r²SCAN+U predicts that NiTi3V2(PO4)6 in R3 has a net spin moment of 0.2 μB/atom.
DFT (r2SCAN) predicts that CsSmMnSe3 in Cmcm has an antiferromagnetic ordering temperature in the absence of 4f moments of 90 K, a mean-field ordering temperature excluding 4f moments of 203 K, a Weiss temperature neglecting the 4f magnetic moments of -258 K, a spin-wave bandwidth of 25 meV and a fastest spin-wave speed of 16 km/s.